| Compound | Space group | Theory | Mean interband ε2 from 800 to 2500 nm |
|---|---|---|---|
| tetragonal Ag2AuS4Si | I-42m, no. 121 | r2SCAN | 6.8 |
| tetragonal MgRhZr | P4/nmm, no. 129 | r2SCAN | 39 |
| hexagonal LaPPd | P-6m2, no. 187 | r2SCAN | 4.7 |
| monoclinic IrMo2Ti8 | C2/m, no. 12 | r2SCAN | 47 |
| LaMnCoC2 | I-4m2 | r2SCAN | 35 |
| tetragonal CuNi4Rh4 | I4/mmm, no. 139 | r2SCAN | 73 |
| orthorhombic CaCu2Ge4La | Amm2, no. 38 | r2SCAN | 30 |
| Mg3Pd4Sn | I4/mmm | r2SCAN | 17 |